DFT results

compound, symmetry, method, mh* (ab plane) [m_e], hole mass parallel to the c-axis [m_e]
PdCrF₆ (palladium chromium fluoride), "R3̄, No. 148", r2SCAN+U, 3.6, 3.9
Tl₃Er₃ZrSe₈ (thallium erbium zirconium selenide), "R3̄m, No. 166", r2SCAN+rVV10, 0.59, 0.16